First-principles data

crystal  space group  functional  result
MgAl$_2$Sb$_2$Se$_4$  No. 164  vdW-DF3-opt2  conventional cell volume 240.8 Å³; number of atoms in the cell 9; volume per atom 26.76 Å³
Al$_4$GaN$_5$  No. 82  PET-MAD-S 1.6 (machine-learned potential)  conventional cell volume 212.5 Å³; number of atoms in the cell 20